At the r²SCAN+rVV10 level, Ag2HgGeTe2S2 (C2) shows an upper limit of the phonon spectrum of 382 1/cm, a frequency of the highest longitudinal optical (LO) mode at the Γ point of 382 1/cm, an average phonon wavenumber of 136 1/cm, a Debye temperature from the mean phonon frequency of 260 K, a largest phonon DOS gap of 72 1/cm and a ZPVE of 25.2 meV atom⁻¹.
According to r²SCAN, β-RbCuC2 has an upper limit of the phonon spectrum of 1986 1/cm, an average phonon wavenumber of 372 1/cm, a Debye temperature from the mean phonon frequency of 714 K, a largest phonon DOS gap of 1300 1/cm, a ZPVE of 69.2 meV atom⁻¹ and a cv at 298 K of 0.460 J g⁻¹ K⁻¹.
At the r²SCAN level, ZnPtF6 (P-31c) shows an upper limit of the phonon spectrum of 644 1/cm, an average phonon wavenumber of 301 1/cm, a Debye temperature from the mean phonon frequency of 577 K, a largest phonon DOS gap of 180 1/cm, a ZPVE of 55.9 meV atom⁻¹ and a cv at 298 K of 0.435 J g⁻¹ K⁻¹.
According to r²SCAN+rVV10, Gd2GeI2 (P-3m1) (remark: may be too low, without LO-TO splitting) has an upper limit of the phonon spectrum of 206 1/cm.
According to r²SCAN+rVV10, AgCuPSe4 (I-4) has an upper limit of the phonon spectrum of 423 1/cm, an average phonon wavenumber of 160 1/cm, a Debye temperature from the mean phonon frequency of 306 K, a largest phonon DOS gap of 132 1/cm, a ZPVE of 29.7 meV atom⁻¹ and a cv at 298 K of 0.314 J g⁻¹ K⁻¹.
According to r²SCAN+rVV10, rock-salt LaAs (Fm-3m) (remark: may be too low, without LO-TO splitting) has an upper limit of the phonon spectrum of 203 1/cm.
According to r²SCAN, SrCa2BN3 (P4/mmm) has an upper limit of the phonon spectrum of 1759 1/cm and a frequency of the highest longitudinal optical (LO) mode at the Γ point of 1758 1/cm.
According to r²SCAN, MnZrS3 (P21/m) has an upper limit of the phonon spectrum of 381 1/cm, a frequency of the highest longitudinal optical (LO) mode at the Γ point of 374 1/cm, an average phonon wavenumber of 213 1/cm, a Debye temperature from the mean phonon frequency of 408 K, a largest phonon DOS gap of 0 1/cm and a ZPVE of 39.5 meV atom⁻¹.
According to r²SCAN+U, LiMnVF6 (P321) has an upper limit of the phonon spectrum of 619 1/cm, a frequency of the highest longitudinal optical (LO) mode at the Γ point of 619 1/cm, an average phonon wavenumber of 289 1/cm, a Debye temperature from the mean phonon frequency of 554 K, a largest phonon DOS gap of 0 1/cm and a ZPVE of 53.7 meV atom⁻¹.
At the r²SCAN+rVV10 level, BaCa2Bi2 (P-3m1) shows an upper limit of the phonon spectrum of 204 1/cm, a frequency of the highest longitudinal optical (LO) mode at the Γ point of 180 1/cm, an average phonon wavenumber of 104 1/cm, a Debye temperature from the mean phonon frequency of 200 K, a largest phonon DOS gap of 30 1/cm and a ZPVE of 19.4 meV atom⁻¹.
According to r²SCAN, SnCN2 (P63/mmc) (remark: has imaginary modes; may be too low, without LO-TO splitting) has an upper limit of the phonon spectrum of 2156 1/cm.
According to r²SCAN+rVV10, LiGaBr3 (P21/m) has an upper limit of the phonon spectrum of 317 1/cm, a frequency of the highest longitudinal optical (LO) mode at the Γ point of 317 1/cm, an average phonon wavenumber of 136 1/cm, a Debye temperature from the mean phonon frequency of 262 K, a largest phonon DOS gap of 8 1/cm and a ZPVE of 25.4 meV atom⁻¹.
At the r²SCAN level, Tb2OSeF2 (P63/m) shows an upper limit of the phonon spectrum of 546 1/cm, an average phonon wavenumber of 239 1/cm, a Debye temperature from the mean phonon frequency of 458 K, a largest phonon DOS gap of 10 1/cm, a ZPVE of 44.4 meV atom⁻¹ and a cv at 298 K of 0.291 J g⁻¹ K⁻¹.
At the r²SCAN level, ZnGa2SiAs4 (I-42m) shows an upper limit of the phonon spectrum of 399 1/cm, a frequency of the highest longitudinal optical (LO) mode at the Γ point of 392 1/cm, an average phonon wavenumber of 198 1/cm, a Debye temperature from the mean phonon frequency of 381 K, a largest phonon DOS gap of 96 1/cm and a ZPVE of 36.9 meV atom⁻¹.
According to r²SCAN+U, CrVO4-type TiPO4 has an upper limit of the phonon spectrum of 1183 1/cm, a frequency of the highest longitudinal optical (LO) mode at the Γ point of 1182 1/cm, an average phonon wavenumber of 505 1/cm, a Debye temperature from the mean phonon frequency of 970 K, a largest phonon DOS gap of 239 1/cm and a ZPVE of 94.0 meV atom⁻¹.
According to r²SCAN, Ba5PN5 (C2/m) has an upper limit of the phonon spectrum of 812 1/cm, an average phonon wavenumber of 276 1/cm, a Debye temperature from the mean phonon frequency of 530 K, a largest phonon DOS gap of 187 1/cm, a ZPVE of 51.4 meV atom⁻¹ and a cv at 298 K of 0.288 J g⁻¹ K⁻¹.
According to r²SCAN, Cu3Mg2SbO6 (R-3c) has an upper limit of the phonon spectrum of 774 1/cm, a frequency of the highest longitudinal optical (LO) mode at the Γ point of 774 1/cm, an average phonon wavenumber of 359 1/cm, a Debye temperature from the mean phonon frequency of 689 K, a largest phonon DOS gap of 39 1/cm and a ZPVE of 66.8 meV atom⁻¹.
According to r²SCAN+U, Bi2MnF12 (P1) has an upper limit of the phonon spectrum of 724 1/cm, a frequency of the highest longitudinal optical (LO) mode at the Γ point of 724 1/cm, an average phonon wavenumber of 281 1/cm, a Debye temperature from the mean phonon frequency of 539 K, a largest phonon DOS gap of 27 1/cm and a ZPVE of 52.2 meV atom⁻¹.
According to r²SCAN, chalcopyrite BeGeP2 has an upper limit of the phonon spectrum of 616 1/cm, a frequency of the highest longitudinal optical (LO) mode at the Γ point of 616 1/cm, an average phonon wavenumber of 339 1/cm, a Debye temperature from the mean phonon frequency of 650 K, a largest phonon DOS gap of 121 1/cm and a ZPVE of 63.0 meV atom⁻¹.
At the r²SCAN level, BaMo2O4(PO4)2 (P21/c) shows an upper limit of the phonon spectrum of 1145 1/cm, a frequency of the highest longitudinal optical (LO) mode at the Γ point of 1137 1/cm, an average phonon wavenumber of 462 1/cm, a Debye temperature from the mean phonon frequency of 886 K, a largest phonon DOS gap of 253 1/cm and a ZPVE of 85.9 meV atom⁻¹.